Computed values

compound	symmetry	functional	result
La4In5O13	Pbam	GGA-PBEsol	cell volume V 617.1 Å³; number of atoms in the cell 44
Rb2LiNF6	Fm-3m	r²SCAN+rVV10	unit cell volume 506.2 Å³; number of formula units Z 4